Simulation summary

BaMg2P2O8 (P-3, No. 147), fixed SrMg2P2O8 cell by DFT (r2SCAN) -> computed energy band gap 5.67 eV
intermetallic Sr2ZnGa7 (P-4m2, No. 115) by DFT (r2SCAN) -> computed energy band gap 0.00 eV
intermetallic Ni2CuIn (100) surface (I4/mmm, No. 139), thickness t = 5.8 Å by DFT-PBEsol -> computed energy band gap 0.00 eV
La2Fe2O5S2 (C2/m, No. 12) by hybrid DFT (HSE06) -> computed energy band gap 2.93 eV
WMo2Al8 (C2/m) by mBEEF -> computed energy band gap 0.00 eV
indium vanadate (Cmcm, No. 63), +1.5% equibiaxial strain in (100) by DD-r2SCANH -> computed energy band gap 5.89 eV
NaMgP (sodium magnesium phosphide) (R-3m, No. 166) by r2SCANh -> computed energy band gap 2.53 eV
TaRu2Ge (tantalum ruthenium germanide), (100) slab, ≈8-Å-thick layer with the outermost Ru substituted by Os, indices in the ordered crystal's lattice basis by HSE12 -> computed energy band gap 0.00 eV
Fe2Cr(PO4)3 (R-3c, No. 167) by hybrid DFT (HSE06) -> computed energy band gap 4.03 eV
Ni2AsSe2 (P63/mmc) by hybrid DFT (HSE06) -> computed energy band gap 0.00 eV
CsCl-type PdLi (Pm-3m, No. 221) by r2SCAN+rVV10 -> computed energy band gap 0.00 eV
low cristobalite (silica) by PBEsol+D3 -> computed energy band gap 5.60 eV [measured: SiO2 (amorphous): band gap 8.9 eV (approximate)]